First-principles data

SnAl2Ga3La3O14 [P321] | DFT (r2SCAN) | modulus of rigidity (G): 50 GPa | Young's modulus: 135 GPa
GaAg2Mg5 [Pbam] | DFT (r2SCAN) | modulus of rigidity (G): 23.9 GPa | Young's modulus: 62.8 GPa | Poisson's ratio: 0.31 | density ρ: 4.42 g/cm³ | K: 55.3 GPa | A^U: 1.5
YFe2GeP [I4mm] | DFT (r2SCAN) | modulus of rigidity (G): 61.6 GPa | Young's modulus: 158 GPa | Poisson's ratio: 0.28 | density ρ: 6.47 g/cm³ | K: 123 GPa | A^U: 0.15
Ti5Mn3Li4O16 [P1] | r2SCAN+U | modulus of rigidity (G): 60 GPa | Young's modulus: 154 GPa
Na3BN2 [P21/c] | DFT (r2SCAN) | modulus of rigidity (G): 25 GPa | Young's modulus: 66 GPa
Pd8YCa3 [R3m] | DFT (r2SCAN) | modulus of rigidity (G): 39.7 GPa | Young's modulus: 106 GPa | Poisson's ratio: 0.34 | density ρ: 7.82 g/cm³ | K: 110 GPa | A^U: 0.38
Zr2MnCu [P4/mmm] | DFT (r2SCAN) | modulus of rigidity (G): 35.4 GPa | Young's modulus: 95.2 GPa | Poisson's ratio: 0.34 | density ρ: 6.89 g/cm³ | K: 101 GPa | A^U: 1.3
SrCsBr3 [Pnma] | DFT (r2SCAN) | modulus of rigidity (G): 7 GPa | Young's modulus: 19 GPa